DFT results

At the r2SCAN+U level, CuNiCrO4 (copper nickel chromium oxide) (Imma) shows a theoretical energy gap Eg in the insulating spin channel of 3.50 eV.
According to DFT (r2SCAN), La5Pt2O12 (lanthanum platinum oxide) (C2/m) has a theoretical energy gap Eg in the insulating spin channel of 2.19 eV.
According to r2SCAN+U+rVV10, CsCu2MoBr8 (cesium copper molybdenum bromide) (C2/m) has a theoretical energy gap Eg in the insulating spin channel of 3.27 eV.
At the DFT (r2SCAN) level, LaNiO3 (lanthanum nickel oxide) (Pnma) shows a theoretical energy gap Eg in the insulating spin channel of 1.22 eV.